DFT results

r2SCAN+rVV10 predicts that BaCaBi (space group I4/mmm) has a total spin moment of 0.00 μB/formula unit.
DFT-PBEsol predicts that isoferroplatinum (Pt3Fe) (remark: not the ground state) has a total spin moment of 4.32 μB/formula unit.
DFT-r2SCAN gives InHf4S7 (space group R-3m) a total spin moment of 0.00 μB/formula unit.
DFT-HSE06 gives TaRuCoGa (space group P-43m) (remark: another spin order may be lower) a total spin moment of 1.0 μB/formula unit.